Calculated properties

monoclinic hafnium dioxide, Y–Cu defect pair (Y_Hf–Cu_i) by HSE06 (remark: shallow levels aren't counted) -> highest stable charge 2 e, lowest stable charge -2 e
zinc-blende Si0.5Ge0.5, B–H defect pair (B_Ge–H_i), chemically ordered alloy by HSE06 (remark: shallow levels aren't counted) -> highest stable charge 0 e, lowest stable charge -2 e
gallium(III) nitride, Be–Li defect pair (BeGa–LiGa) by HSE06 (remark: the host may rearrange around Be_Ga–Li_Ga(+1); shallow levels aren't counted) -> highest stable charge 1 e